DFT results

Within r²SCAN, the (10-11) surface of Cu2NiMn3O8 (space group R-3m) (ending in half a plane of Mn over Cu, from the bulk band edges) is found to have a VBM depth below vacuum of 4.0 eV. The (11-1) surface of Fe(SO4)F (space group C2/c) (ending in O over S, O and 2 O, from the bulk band edges) was studied in r²SCAN+U, where its VBM depth below vacuum equals 10.2 eV. orthorhombic BeSe2Zn(110) (space group Pmc21) (terminated by BeSe2Zn over BeSe2Zn, from the bulk band edges) was studied in r²SCAN, where its VBM depth below vacuum equals 5.9 eV. trigonal magnesium aluminium oxide(11-20) (space group P3m1) (terminated by half a layer of AlO2 over MgAlO2, from the bulk band edges) was studied in r²SCAN, where its VBM depth below vacuum equals 6.7 eV. Within HSE, the (0001) surface of SrCrTeO6 (space group P312) (ending in half a plane of Sr over 3 O, from the bulk band edges) is found to have a VBM depth below vacuum of 5.1 eV. The (0001) surface of CoMoF6 (space group R-3) (ending in Co over 3 F, from the bulk band edges) was studied in r²SCAN+U, where its VBM depth below vacuum equals 8.6 eV. orthorhombic Ba3PtS2(103) (space group Immm) (terminated by Ba3PtS2 over Ba3PtS2, from the bulk band edges) was studied in r²SCAN+rVV10, where its VBM depth below vacuum equals 4.4 eV. Within r²SCAN+U, tetragonal Ge2MnO7Sr2(100) (space group P-421m) (terminated by O over Sr, from the bulk band edges) is found to have a VBM depth below vacuum of 5.8 eV. orthorhombic As4Ca3In2(110) (space group Pnnm) (terminated by As over In, Ca and As, from the bulk band edges) was studied in r²SCAN+rVV10, where its VBM depth below vacuum equals 4.5 eV. Within HSE, the (010) surface of SbPO4 (space group P21/m) (ending in O over SbPO2, from the bulk band edges) is found to have a VBM depth below vacuum of 8.8 eV. Within HSE, tetragonal Ba2Cr2CsF11(101) (space group I4/mmm) (terminated by half a layer of Cs over 2 F, from the bulk band edges) is found to have a VBM depth below vacuum of 6.9 eV. tetragonal terbium orthothiophosphate(112) (space group I41/acd) (terminated by S over half a layer of S and S, from the bulk band edges) was studied in r²SCAN (remark: 4f levels left out), where its VBM depth below vacuum equals 6.8 eV. Within r²SCAN, brownmillerite-type In2O5Sr2(010) (terminated by half a layer of O over O, from the bulk band edges) is found to have a VBM depth below vacuum of 5.8 eV. Within r²SCAN, the (10-1) surface of KCrP2S7 (space group C2) (ending in S over S, P, S, KCrS3, S and P, from the bulk band edges) is found to have a VBM depth below vacuum of 6.1 eV. Within GGA-PBEsol, monoclinic F2H3K5(100) (space group C2/m) (11.1 Å film) is found to have a VBM depth below vacuum of 2.8 eV. orthorhombic Ba2GaS5Sb(011) (space group Pnma) (terminated by BaS over SbS2, from the bulk band edges) was studied in HSE, where its VBM depth below vacuum equals 5.1 eV. Within HSE, CdI2-type titanium(II) chloride(11-22) (terminated by half a layer of Cl over Ti, 2 Cl and Ti, from the bulk band edges) is found to have a VBM depth below vacuum of 5.2 eV. Within HSE, spinel zinc indate(100) (terminated by half a layer of Zn over In2O4, from the bulk band edges) is found to have a VBM depth below vacuum of 6.9 eV. Within GGA-PBEsol, monoclinic Cd2HgSeTe2(010) (space group Cm) (4.5 Å film) is found to have a VBM depth below vacuum of 5.3 eV. rhombohedral AlGaO3(0001) (space group R32) (terminated by Ga over 3 O, from the bulk band edges) was studied in HSE, where its VBM depth below vacuum equals 7.7 eV. Within HSE, the (001) surface of Zr(SO4)2 (space group Pnma) (ending in half a plane of O over O, SO2, O, Zr, S, O, 2 O, 2 O, O, S, Zr, O, SO2, O and 2 O, from the bulk band edges) is found to have a VBM depth below vacuum of 9.6 eV. monoclinic Ge2O7Sr3(010) (space group P21/c) was studied in r²SCAN+rVV10, where its VBM depth below vacuum equals 4.9 eV. The (10-1) surface of SrLa2RhO6 (space group P21/c) (ending in O over O, O and La, from the bulk band edges) was studied in HSE, where its VBM depth below vacuum equals 4.8 eV. The (001) surface of Ca2Bi (space group I4/mmm) (ending in Ca over Bi, from the bulk band edges) was studied in HSE, where its VBM depth below vacuum equals 2.8 eV. Within r²SCAN, orthorhombic Al2AsP(010) (space group Pmc21) is found to have a VBM depth below vacuum of 5.6 eV. tetragonal O2Sc2Te(103) (space group I4/mmm) (terminated by O over Sc2Te, from the bulk band edges) was studied in HSE, where its VBM depth below vacuum equals 4.5 eV. tetragonal Cu2MgSe4Si(100) (space group I-42m) (5.7 Å film) was studied in r²SCAN (remark: doubtful: the cells may differ in a second way, such as a distortion that only some of them made, so their differences needn't come from the stated change), where its VBM depth below vacuum equals 5.5 eV. trigonal Ni4O9V2(10-14) (space group P-3c1) was studied in r²SCAN+U, where its VBM depth below vacuum equals 6.3 eV. Within HSE, the (100) surface of Na3NiH5 (space group Cmcm) (ending in NaH over NaNiH3, from the bulk band edges) is found to have a VBM depth below vacuum of 2.4 eV. Within r²SCAN, monoclinic Fe2LiN3Sr2(010) (space group C2/c) (terminated by 2 Sr over N, from the bulk band edges) is found to have a VBM depth below vacuum of 1.8 eV. Within r²SCAN, monoclinic O4Y2Zn(100) (space group C2/m) (terminated by O over O and Y, from the bulk band edges) is found to have a VBM depth below vacuum of 6.5 eV. tetragonal perovskite barium titanium oxide(210) was studied in r²SCAN, where its VBM depth below vacuum equals 5.6 eV.